DFT results

Task: estimate the r²SCAN+rVV10 result for C$_{14}$H$_{16}$CoN$_{6}$O$_{4}$S$_{2}$ (space group #2).
Answer: 3d orbital population per Co atom (occupied states) 7.2, mean energy of the filled cobalt 3d states measured from the valence band edge -1.86 eV, 2p orbital population per C atom (occupied states) 2.4, mean energy of the filled carbon 2p states measured from the valence band edge -5.72 eV, 2p orbital population per O atom (occupied states) 4.9 and mean energy of the filled oxygen 2p states measured from the valence band edge -4.91 eV

Task: estimate the r²SCAN+rVV10 result for Y$_{2}$CeCs$_{2}$S$_{6}$ (space group #12).
Answer: 5p orbital population per Cs atom (occupied states) 6.0, mean energy of the filled cesium 5p states measured from the valence band edge -7.47 eV, 5d orbital population per Ce atom (occupied states) 2.1, 4f orbital population per Ce atom (occupied states) 1.0, mean energy of the filled cerium 4f states measured from the valence band edge -0.45 eV and 4d orbital population per Y atom (occupied states) 1.7

Task: estimate the r²SCAN+rVV10 result for Bi$_{8}$GaBa$_{4}$ (space group #25).
Answer: 5p orbital population per Ba atom (occupied states) 6.0, barium 5p band centre (filled states only, Fermi level at zero) -13.94 eV, 4s orbital population per Ga atom (occupied states) 1.4, gallium 4s band centre (filled states only, Fermi level at zero) -5.83 eV, 4p orbital population per Ga atom (occupied states) 2.1 and 6s orbital population per Bi atom (occupied states) 1.9

Task: estimate the r2SCAN meta-GGA result for AgCu$_{2}$La (space group #166).
Answer: 4d orbital population per Ag atom (occupied states) 9.8 and silver 4d band centre (filled states only, Fermi level at zero) -5.23 eV

Q: What does r2SCAN meta-GGA give for parkerite-type Bi$_{2}$Pd$_{3}$Se$_{2}$?
A: The 4p orbital population per Se atom (occupied states) is 4.4 and the selenium 4p band centre (filled states only, Fermi level at zero) is -3.60 eV.

Task: estimate the r2SCAN meta-GGA result for RhNi$_{15}$Ge$_{4}$ (space group #123).
Answer: 4p orbital population per Ge atom (occupied states) 3.1 and germanium 4p band centre (filled states only, Fermi level at zero) -4.99 eV

Task: estimate the r2SCAN meta-GGA result for Al$_{16}$Os$_{7}$Hf$_{6}$ (space group #225).
Answer: 5d orbital population per Hf atom (occupied states) 3.0, hafnium 5d band centre (filled states only, Fermi level at zero) -2.35 eV, 5d orbital population per Os atom (occupied states) 7.3, osmium 5d band centre (filled states only, Fermi level at zero) -2.81 eV, 3p orbital population per Al atom (occupied states) 2.2 and aluminum 3p band centre (filled states only, Fermi level at zero) -3.98 eV

Task: estimate the r2SCAN meta-GGA result for VTiSb (space group #59).
Answer: 3d orbital population per Ti atom (occupied states) 3.1, titanium 3d band centre (filled states only, Fermi level at zero) -1.69 eV, 3d orbital population per V atom (occupied states) 4.0, vanadium 3d band centre (filled states only, Fermi level at zero) -1.68 eV, 5s orbital population per Sb atom (occupied states) 1.5 and antimony 5s band centre (filled states only, Fermi level at zero) -10.65 eV

Q: What does r2SCAN meta-GGA give for In$_{2}$MgCa (space group #123)?
A: The 5s orbital population per In atom (occupied states) is 1.5, the indium 5s band centre (filled states only, Fermi level at zero) is -5.20 eV, the 5p orbital population per In atom (occupied states) is 2.7 and the indium 5p band centre (filled states only, Fermi level at zero) is -2.10 eV.

Q: What does r2SCAN meta-GGA give for Al$_{2}$Cu$_{7}$Y$_{3}$ (space group #166)?
A: The 4d orbital population per Y atom (occupied states) is 2.3, the yttrium 4d band centre (filled states only, Fermi level at zero) is -2.21 eV, the 3d orbital population per Cu atom (occupied states) is 9.7, the copper 3d band centre (filled states only, Fermi level at zero) is -3.34 eV, the 3p orbital population per Al atom (occupied states) is 2.5 and the aluminum 3p band centre (filled states only, Fermi level at zero) is -3.49 eV.

Task: estimate the r²SCAN+rVV10 result for NpCe$_{3}$Tl$_{4}$S$_{8}$ (space group #166).
Answer: 6d orbital population per Np atom (occupied states) 1.9, 5f orbital population per Np atom (occupied states) 4.2, mean energy of the filled neptunium 5f states measured from the valence band edge -0.78 eV, 3p orbital population per S atom (occupied states) 4.6 and mean energy of the filled sulfur 3p states measured from the valence band edge -3.24 eV

Q: What does r2SCAN meta-GGA give for MgInGa (space group Amm2)?
A: The 5s orbital population per In atom (occupied states) is 1.3, the indium 5s band centre (filled states only, Fermi level at zero) is -5.26 eV, the 5p orbital population per In atom (occupied states) is 2.3, the indium 5p band centre (filled states only, Fermi level at zero) is -3.63 eV, the 4s orbital population per Ga atom (occupied states) is 1.4 and the gallium 4s band centre (filled states only, Fermi level at zero) is -5.53 eV.

Task: estimate the r²SCAN+rVV10 result for Cs2AgAuCl6 (space group I4/mmm).
Answer: 3p orbital population per Cl atom (occupied states) 5.5 and mean energy of the filled chlorine 3p states measured from the valence band edge -2.65 eV

Q: What does r2SCAN meta-GGA give for Al$_{2}$HfSc$_{5}$ (space group #55)?
A: The 3d orbital population per Sc atom (occupied states) is 1.9, the scandium 3d band centre (filled states only, Fermi level at zero) is -1.20 eV, the 5d orbital population per Hf atom (occupied states) is 3.1, the hafnium 5d band centre (filled states only, Fermi level at zero) is -1.44 eV, the 3p orbital population per Al atom (occupied states) is 2.7 and the aluminum 3p band centre (filled states only, Fermi level at zero) is -2.02 eV.

Task: estimate the r2SCAN meta-GGA result for Sn$_{2}$AuPd$_{9}$ (space group #123).
Answer: 4d orbital population per Pd atom (occupied states) 9.4, palladium 4d band centre (filled states only, Fermi level at zero) -2.56 eV, 5d orbital population per Au atom (occupied states) 9.7, gold 5d band centre (filled states only, Fermi level at zero) -4.10 eV, 5s orbital population per Sn atom (occupied states) 1.4 and tin 5s band centre (filled states only, Fermi level at zero) -7.90 eV

Task: estimate the r2SCAN meta-GGA result for Ti$_{4}$Cu$_{3}$O$_{12}$ (space group #204).
Answer: 3d orbital population per Cu atom (occupied states) 9.1, copper 3d band centre (filled states only, Fermi level at zero) -3.27 eV, 3d orbital population per Ti atom (occupied states) 1.9, titanium 3d band centre (filled states only, Fermi level at zero) -4.24 eV, 2p orbital population per O atom (occupied states) 4.9 and oxygen 2p band centre (filled states only, Fermi level at zero) -3.65 eV